DFT results

Pb7S6Se (R3m); SevenNet-l3i5 (machine-learned potential); unit cell volume (hexagonal axes) 1538 Å³; number of atoms in the cell 42
LiNbO3-type ZnSnO3 (R3c); r2SCAN; unit cell volume (hexagonal axes) 337.2 Å³; number of atoms in the cell 30
CaAl2ZrO6 (No. 146); PBEsol; unit cell volume (hexagonal axes) 303.6 Å³; number of atoms in the cell 30
HfSSe (P3m1); PBE+D3(BJ); unit cell volume (3 atoms) 68.58 Å³
Au6Sn3Bi (Cmc21); r2SCAN; unit cell volume (Z = 4) 918.5 Å³
Ti2Ag (No. 139); PBEsol; unit cell volume (Z = 2) 99.59 Å³
BaLaFeSnO6 (No. 7); CAM-B3LYP (remark: not the ground state); unit cell volume 264.6 Å³; number of atoms in the cell 20
ZrGa4C4 (P-3m1); r2SCAN; unit cell volume (Z = 2) 223.9 Å³